DFT results

When Nb2VW in Fm-3m is calculated with PBEsol+DMFT, the γ_el is 15.100 mJ/(mol K²).

We ran PBEsol+DMFT on B₂CoFe₂ in #71 (at a pressure of 5 GPa) and found that its γ_el is 39.830 mJ/(mol K²).

We ran PBEsol+DMFT on B₂CoFe in #38 and found that its γ_el is 8.816 mJ/(mol K²).

When chromium tetraboride (CrB₄) in #71 (biaxially strained by -1.6% in the (001) plane) is calculated with PBEsol+DMFT, the γ_el is 1.045 mJ/(mol K²).